Computed values

| Formula | Symmetry | Functional | Young's modulus in HSE06 [GPa] | Shear modulus in HSE06 [GPa] | Bulk modulus [GPa] |
|---|---|---|---|---|---|
| rubidium chromium oxide RbCr₃O₈ | C2/m | HSE06 | 47 | 19 | 30.2 |